DFT results

rhombohedral BaTiO3 (R3m), Al on Ti's site
functional: r2SCAN with HSE06 band edges
zero-phonon transition energy for electron capture by the q = 0 defect: 3.18 eV
reorganization energy for electron capture by the q = 0 defect: 1.07 eV
mean phonon energy Eph for capture of an electron by the 0 charge state: 53 meV
lower bound on the HR factor for electron capture at charge 0: 20.3
classical ΔEb for nonradiative electron capture at charge 0: 1.04 eV
peak emission energy Eem for electron capture at charge 0 (if radiative): 2.11 eV

Pm-3m NiAl(110) on Pnma SrSnO3(001)
functional: r2SCAN+rVV10 with HSE06 band edges
remark: this method failed a lab check: a barrier's change between two metals on one substrate
electron barrier height: -0.23 eV
hole barrier height: 3.81 eV

NaMn3CrTe5 (Ama2)
functional: r2SCAN
calculated density: 5.82 g/cc
E_coh: 3.15 eV per atom

ordered Ba0.25Sr0.75O (#65), H interstitial defect (H_i)
functional: DD-RSH-CAM
(+/-) defect level above the top of the valence band: 4.24 eV
(+/-) defect level below the bottom of the conduction band: 1.40 eV

Y2S (P4/nmm)
functional: r2SCAN+rVV10
bulk modulus K: 70 GPa

amorphous Se0.65Ge0.24S0.11
functional: r2SCAN with HSE06's shift
remark: a learned potential made the glass; this method failed a lab check: Tauc gap, between like materials
calculated Tauc optical gap: 1.813 eV

Sr2La3Co4FeO15 (#160)
functional: r2SCAN+U
partial DOS of Sr 4d states at EF per eV and Sr atom: 0.001
partial DOS of La 5d states at EF per eV and La atom: 0.002
partial DOS of La 4f states at EF per eV and La atom: 0.001
partial DOS of Co 3d states at EF per eV and Co atom: 0.12
partial DOS of Fe 3d states at EF per eV and Fe atom: 0.11
partial DOS of O 2p states at EF per eV and O atom: 0.084

nickeline (NiAs) (P63/mmc)
functional: r2SCAN
volume-normalised absorption cross-section of a small spherical particle in water over 400–700 nm: 24 μm²/μm³
volume-normalised absorption cross-section of a small spherical particle in water over 700–1350 nm: 4.1 μm²/μm³

La4PTeS2 (#10)
functional: r2SCAN+rVV10
interband contribution to ε2 at 0.5 eV: 39
interband contribution to ε2 at 0.75 eV: 27
interband contribution to ε2 at 1 eV: 12
interband contribution to ε2 at 1.25 eV: 5.7
interband contribution to ε2 at 1.5 eV: 2.9
interband contribution to ε2 at 2 eV: 1.7

In2GaCrBr6 (#148)
functional: r2SCAN+U+rVV10
valence-band separation Ev1 − Ev2 within the VBM spin channel: 0.21 eV

ordered InTe0.5Se0.5 (#187), neutral vacant Te site (Va_Te), tellurium-rich environment
functional: r2SCAN+rVV10
defect formation energy (no ionic relaxation): 2.59 eV
Δμ_tot: 0.0 μ_B

MgGa2SiN4 (I-42m), P on Si's site, in the growth that favours it most
functional: r2SCAN with HSE06 band edges
midgap formation energy: -0.32 eV

Ti3Pd4Sb4 (#121)
functional: r2SCAN
maximum thickness-shear electromechanical coupling coefficient k²: 0.2 %
maximum effective transverse piezoelectric coefficient e31,f: 0.18 C m⁻²
energy-harvesting figure of merit FOM_max: 0.15 GPa

SrMgCr2O8 (#164), n-type conduction
functional: r2SCAN+SOC
remark: The electrons are so heavy that they may hop rather than move in bands, which the calculation assumes
S at carrier concentration 1e+18 cm⁻³ and T = 600 K: -838 μV K⁻¹
S at carrier concentration 1e+19 cm⁻³ and T = 600 K: -640 μV K⁻¹
S at carrier concentration 1e+20 cm⁻³ and T = 600 K: -441 μV K⁻¹
S at carrier concentration 1e+21 cm⁻³ and T = 600 K: -241 μV K⁻¹

CaNi4S4O4 (#12)
functional: LDA
calculated energy band gap: 0.0 eV

RhCu2Zn5 (I4/mmm)
functional: r2SCAN
partial DOS of Rh 4d states at EF per eV and Rh atom: 0.46
partial DOS of Cu 3d states at EF per eV and Cu atom: 0.060
partial DOS of Zn 3d states at EF per eV and Zn atom: 0.007